Computed values

monoclinic Co3FeScZr3 in C2/c / DFT-PBEsol (remark: doubtful: it relaxed to a cell whose proportions differ from the given one's by over 8%; another spin order may be lower) / total spin moment per formula unit 1.99 μB
Cs2AgBiI6 in Fm-3m / DFT (r2SCAN) / total spin moment per formula unit 0.00 μB
trigonal FeNbHf2 in P3m1 / DFT (r2SCAN) (remark: the magnetic order is undecided) / total spin moment per formula unit 1.8 μB
hexagonal V6NiTe6 in P-62m / r²SCAN+rVV10 / total spin moment per formula unit 0.00 μB
trigonal Au9V13Nb5C12 in P3m1 / DFT (r2SCAN) / total spin moment per formula unit 0.00 μB
cubic IrNiTiSc in F-43m / DFT (r2SCAN) / total spin moment per formula unit 0.00 μB
Mn2Ir in Cmmm / DFT (r2SCAN) / total spin moment per formula unit 0.00 μB
Cr2CdSe4 spinel / DFT-PBEsol / total spin moment per formula unit 6.00 μB
arsenolite (As4O6) in Fd-3m / DFT (r2SCAN) / total spin moment per formula unit 0.00 μB
hexagonal CuBaSb in P6_3/mmc / r²SCAN+rVV10 / total spin moment per formula unit 0.00 μB
tetragonal BaMgGeBi in I4/mmm / r²SCAN+rVV10 / total spin moment per formula unit 0.00 μB
Li3CuCl4 in I4/mmm / r²SCAN+rVV10 / total spin moment per formula unit 0.00 μB
hexagonal Pt3Mn2La in P6/mmm / DFT (r2SCAN) / total spin moment per formula unit 8.40 μB
ilmenite TiFeO3 in R-3 / vdW-DF3-opt2 / total spin moment per formula unit 4.0 μB
cubic GaRh2Mn in Fm-3m / PBEsol+SOC (remark: other calculations of this phase find no net moment) / total spin moment per formula unit 4.10 μB
orthorhombic Cu3ErCa2 in Amm2 / DFT (r2SCAN) (remark: 4f moments left out) / total spin moment per formula unit 0.00 μB